Calculated properties

crystal; space group; method; remark; total magnetic moment per formula unit [μB]
SiCCl2F6; P-42m; r²SCAN+rVV10; -; 0.00
Fe1 Li1 O6 Pb2; I4/m, #87; LDA+U; another spin order may be lower; 2.08
Co2 In1 Sc3; P4/mmm, #123; r²SCAN; -; 1.33
Bi5 O1 Pb15 Tl7; R3m, #160; r²SCAN+rVV10; -; 0.00